According to r²SCAN+rVV10, BeIBr (Ima2) has a volume of the conventional unit cell of 371.4 Å³ and a number of atoms in the cell of 12.